Simulation summary

r²SCAN run on Hf4AlC2 [Cmcm] finished: ħω_p (intraband, unscreened) = 3.60 eV, smallest principal Drude plasma energy ħω_p = 2.85 eV, energy of the lowest plasmon mode = 19.09 eV, opaque-surface solar absorptance α_sol = 51 %, visible light transmittance of a 10 nm film = 33 %, hyperbolic window width = 0.00 eV
r2SCAN+U run on Mn2CrSbO6 [R32] finished: shear modulus G = 66 GPa, Young's modulus = 176 GPa
GGA-PBEsol run on NaBiF6 [P312] finished: lowest Γ-point phonon frequency excluding acoustic modes (imaginary reported as negative) = 66.82 cm^-1
r2SCAN + spin-orbit coupling run on ZnGa2TeSe3 [P1] finished: undoped thermopower S at 900 K with relaxation time inversely proportional to the DOS = -854 μV/K
MACE-MPA-0 (machine-learned potential) run on SrMgO2 [P3121] finished: C44 = 36.02 GPa, Poisson's ratio from the Hill-averaged bulk and shear moduli = 0.304, longitudinal wave speed cL in a polycrystal = 5.918 km/s, transverse acoustic velocity vT in polycrystalline form = 3.139 km/s, Debye temperature from elastic constants = 416.8 K
r²SCAN run on Rb2BaAs2O6 [C2/m] finished: E_above_hull = 77 meV per atom, atomisation energy per atom = 4.37 eV atom⁻¹, D_calc = 4.23 g/cc
r2SCAN+rVV10 run on R-3m KErS2(0001) on Pmn21 Ag3AsS4(010) finished: work of separation = 0.385 J/m^2, closest atomic contact across the interface = 3.30 Å, interface dipole = -3.24 eV
r2SCAN + spin-orbit coupling run on ordered Sr0.5Ca1.5Ge [Pmc21], n-type carriers (remark: The undoped crystal's own electrons and holes change the coefficient by 10 μV/K or more up to 10¹⁸ per cm³ at 900 K, and the second set's often at heavier doping and lower temperature too. Those values hang on the gap, and on giving electrons and holes the same relaxation time. r2SCAN usually makes a gap too narrow. HSE06 gives these bands a gap of 0.81 eV) finished: thermoelectric power at 600 K and a carrier density of 1e+18 cm⁻³ = -468 μV/K, thermoelectric power at 600 K and a carrier density of 1e+19 cm⁻³ = -278 μV/K, thermoelectric power at 600 K and a carrier density of 1e+20 cm⁻³ = -134 μV/K, thermoelectric power at 600 K and a carrier density of 1e+21 cm⁻³ = -81 μV/K
r2SCAN + spin-orbit coupling run on CaY2HfO6 [R3] finished: spin splitting ΔEVB = 10 meV, k-linear spin-splitting coefficient of the valence band = 0.06 eV Å, spin-splitting energy ΔE (CB) = 0.00 meV
r²SCAN run on VNi4Ir [C2/m] finished: vanadium 3d occupation number per atom = 3.9, normalized first moment of the occupied V 3d projected density of states about EF = -2.67 eV, nickel 3d occupation number per atom = 8.8, normalized first moment of the occupied Ni 3d projected density of states about EF = -2.26 eV, iridium 5d occupation number per atom = 8.0, normalized first moment of the occupied Ir 5d projected density of states about EF = -4.04 eV
HSEsol run on CuAu-I-type MnPd finished: calculated band gap = 0.00 eV
r2SCAN+U run on GaAlCrF6 [C2] finished: average atomic basin volume of gallium from Bader analysis = 24.2 Å^3, average atomic basin volume of aluminum from Bader analysis = 3.0 Å^3, average atomic basin volume of chromium from Bader analysis = 11.5 Å^3, average atomic basin volume of fluorine from Bader analysis = 15.5 Å^3
GGA-PBEsol run on NaCu2Ag3Cl6 [C2] finished: calculated band gap = 0.66 eV
r2SCAN+rVV10 run on Pt (110) contact to 1L-α-In2Se3 (octahedral In down) finished: work per unit area to rigidly separate the interface = 1.68 J/m^2, vertical distance between the monolayer and the surface = 2.12 Å, work function Φ of the contact = 5.31 eV, vacuum level change (sheet-covered minus bare surface) = -1.28 eV
HSE06 + spin-orbit coupling run on CdZnTeSe [R3m], hole-type charge carriers finished: maximum S²σ/τ at 300 K for abs(S) ≥ 100 μV/K = 3.2 ×10¹⁰ W/(m K² s)
r2SCAN with HSE06's shift run on amorphous B44Al33Ge23 oxide (remark: a learned potential made the glass) finished: calculated Tauc gap = 5.197 eV, refractive index (633 nm) = 1.598
r2SCAN+rVV10 run on C20H24Cl4N2O4Pd [P-1] finished: dNN(H–O) = 0.98 Å, dNN(N–H) = 1.03 Å, dNN(H–C) = 1.08 Å, dNN(C–O) = 1.33 Å, dNN(N–C) = 1.33 Å, smallest carbon–carbon separation d_min = 1.37 Å
r2SCAN + spin-orbit coupling run on La2HfO5 [C2/c], n-type carriers finished: thermoelectric power at 600 K and a carrier density of 1e+18 cm⁻³ = -574 μV/K, thermoelectric power at 600 K and a carrier density of 1e+19 cm⁻³ = -377 μV/K, thermoelectric power at 600 K and a carrier density of 1e+20 cm⁻³ = -190 μV/K, thermoelectric power at 600 K and a carrier density of 1e+21 cm⁻³ = -57 μV/K
AM05 run on Ni3ZnSi2 [P6/mmm] finished: formation enthalpy = -0.48 eV atom⁻¹
r²SCAN run on Tb4N2Se3 [C2/m], at 600 K finished: median phonon MFP for thermal transport = 16 nm, thermal-conductivity-weighted median phonon group velocity = 2.1 km/s, median relaxation time τ of the heat carriers = 7.3 ps
r²SCAN run on KCoIrSe3 [P21/m] finished: Co-projected spin moment magnitude from a calculation with spin-orbit coupling = 2.14 Bohr magnetons
r²SCAN run on Lu6Zn23 [Fm-3m] finished: number of interstitial electrons per formula unit = 0.02
r2SCAN+rVV10 run on Fm-3m Pt (110) deposited on P-3m1 Ni2In3 (01-11), fit 3 finished: work of separation = 3.92 J/m^2, closest atomic contact across the interface = 2.42 Å, contact potential difference Φ(Pt) − Φ(Ni2In3) = 1.17 eV
r²SCAN run on Ba12PdAu6 [R-3] finished: ρλ along the worst axis = 55.6 ×10⁻¹⁶ Ω m²